DFT results

crystal, symmetry, theory, result
cubic Sr2YPdO6 (strontium yttrium palladium oxide), Fm-3m, r2SCAN, Bader volume averaged over Sr sites 17.4 Å3; Bader volume averaged over Y sites 11.2 Å3; Bader volume averaged over Pd sites 9.8 Å3; Bader volume averaged over O sites 13.8 Å3
monoclinic UCo2Ge2 (uranium cobalt germanide), C2/m, r2SCAN, Bader volume averaged over U sites 20.1 Å3; Bader volume averaged over Co sites 13.3 Å3; Bader volume averaged over Ge sites 15.9 Å3
monoclinic Y4Nb2In3C3 (yttrium niobium indium carbide), C2/c, r2SCAN, Bader volume averaged over Y sites 15.6 Å3; Bader volume averaged over Nb sites 16.4 Å3; Bader volume averaged over In sites 31.3 Å3; Bader volume averaged over C sites 16.3 Å3
C14H20N2S2, P21/c, r²SCAN+rVV10, Bader volume averaged over C sites 9.1 Å3; Bader volume averaged over H sites 6.7 Å3; Bader volume averaged over N sites 15.0 Å3; Bader volume averaged over S sites 25.5 Å3
trigonal Sr3Sc2IrO9 (strontium scandium iridium oxide), P-3m1, r2SCAN, Bader volume averaged over Sr sites 16.7 Å3; Bader volume averaged over Sc sites 7.9 Å3; Bader volume averaged over Ir sites 10.1 Å3; Bader volume averaged over O sites 13.4 Å3
CrNi15Cu4, P4/mmm, r2SCAN, Bader volume averaged over Cr sites 9.6 Å3; Bader volume averaged over Ni sites 10.9 Å3; Bader volume averaged over Cu sites 10.5 Å3
Li3Er2YSe6, C2/m, r2SCAN, Bader volume averaged over Li sites 4.1 Å3; Bader volume averaged over Er sites 15.3 Å3; Bader volume averaged over Y sites 14.9 Å3; Bader volume averaged over Se sites 36.0 Å3
triclinic RbAcSn2Br8 (rubidium actinium tin bromide), P-1, r²SCAN+rVV10, Bader volume averaged over Rb sites 29.0 Å3; Bader volume averaged over Ac sites 25.9 Å3; Bader volume averaged over Sn sites 26.6 Å3; Bader volume averaged over Br sites 41.5 Å3
C11H16N4O2S, P-1, r²SCAN+rVV10, Bader volume averaged over C sites 9.3 Å3; Bader volume averaged over H sites 5.4 Å3; Bader volume averaged over O sites 16.6 Å3; Bader volume averaged over N sites 13.8 Å3; Bader volume averaged over S sites 24.8 Å3
orthorhombic YAgUS4 (yttrium silver uranium sulfide), Imma, r²SCAN+rVV10, Bader volume averaged over Ag sites 23.6 Å3; Bader volume averaged over Y sites 14.3 Å3; Bader volume averaged over U sites 19.6 Å3; Bader volume averaged over S sites 29.7 Å3
orthorhombic Rb2Pd3S4 (rubidium palladium sulfide), Fddd, r2SCAN, Bader volume averaged over Rb sites 28.4 Å3; Bader volume averaged over Pd sites 19.4 Å3; Bader volume averaged over S sites 27.5 Å3
Na2MnI2Br2, Cmmm, r²SCAN+U+rVV10, Bader volume averaged over Na sites 9.6 Å3; Bader volume averaged over Mn sites 13.3 Å3; Bader volume averaged over I sites 49.1 Å3; Bader volume averaged over Br sites 40.6 Å3